Computed values

SCAN+rVV10 gives Fe2NiPd in P4/mmm a volume of 12.2 Å³/atom.
HSE06 with spin–orbit coupling gives Ge/GaAs on ZnSe(110) (remark: this method failed a lab check: barrier for electrons) a conduction band offset of the second layer with respect to the first layer of 0.015 eV. Experimentally, the interface of Ge with GaAs has a conduction band offset of 0.268 eV (GaAs's edge is the higher, 300 K).